Simulation summary

Compound  Space group  Theory  Result
LaNaKCl₅  C2/c, No. 15  r²SCAN+rVV10  cell volume V 1023 Å³; number of atoms in the cell 32
AlIn₃P₂As₂  Cm, No. 8  SevenNet-0 (machine-learned potential)  cell volume V (32 atoms) 842.5 Å³
Bi₂ScZrCd₂  P4̄m2, No. 115  BEEF-vdW  unit cell volume 161.2 Å³; number of formula units Z 1
ZnHgO₂  P3m1, No. 156  DFT (PBEsol)  volume of the conventional unit cell 56.66 Å³; number of atoms in the cell 4; volume per atom 14.17 Å³
δ-AuSn  P63/mmc  RPBE  unit-cell volume (4 atoms) 98.11 Å³
Cd₂MgCa₂  P4/mbm, No. 127  r2SCAN meta-GGA  cell volume (10 atoms) 285.0 Å³; volume per atom 28.50 Å³
BaCaSr2Zn2Bi4  Cm  PET-OMat-S (machine-learned potential)  unit cell volume 697.6 Å³; number of formula units Z 2
L12 AlFe₃  -  WC  volume of the conventional unit cell (Z = 1) 46.86 Å³; volume per atom 11.71 Å³
CuGe₂P₂  P1, No. 1  r2SCAN meta-GGA  unit cell volume (Z = 2) 191.6 Å³
NpYCs₂Se₄  P2/m, No. 10  r²SCAN+rVV10  volume of the conventional unit cell 263.9 Å³; number of formula units Z 1
Ru₄WSc₃  P4/mmm, No. 123  HSE12  unit cell volume (Z = 1) 126.6 Å³
NiLaB₃O₇  Cmme, No. 67  r²SCAN+U  cell volume V (48 atoms) 438.2 Å³
Hg₄Te₃Se  Pm, No. 6  PET-OMat-S+D3(BJ) (machine-learned potential)  cell volume V (8 atoms) 246.9 Å³; volume per atom 30.87 Å³
AlPt2In  Pmm2  BLYP  volume of the conventional unit cell 80.31 Å³; number of formula units Z 1
(ClO2)GeF5  C2221  r²SCAN+rVV10  unit cell volume (Z = 8) 947.5 Å³; volume per atom 13.16 Å³
MoZrLi₂O₆  R3, No. 146  DFT (PBEsol)  cell volume V (hexagonal axes, 30 atoms) 321.7 Å³
TiMn₂Sb  Fm3̄m, No. 225  r2SCAN meta-GGA  cell volume V (16 atoms) 257.1 Å³
Si  C2/m, No. 12  r2SCAN meta-GGA  volume of the conventional unit cell (16 atoms) 334.4 Å³; volume per atom 20.90 Å³
Hg₄K₃CsSb₄  P2/m, No. 10  DFT (PBE)  volume of the unit cell 456.0 Å³; number of formula units Z 1
PdPt₆Fe  P4/mmm, No. 123  EAM (force field)  cell volume V 115.2 Å³; number of atoms in the cell 8
CsCl-type AgMg  -  optB86b-vdW  cell volume 36.02 Å³; number of formula units Z 1
Ca₃Sr₂Ba₄  P1̄, No. 2  r2SCAN meta-GGA  unit cell volume (18 atoms) 1003 Å³
TiGaCaN₃  Cc, No. 9  HSE06 hybrid DFT  volume of the conventional unit cell 322.6 Å³; number of atoms in the cell 24; volume per atom 13.44 Å³
Co₂ScBSi  I4mm, No. 107  DFT-LDA  unit cell volume (10 atoms) 111.8 Å³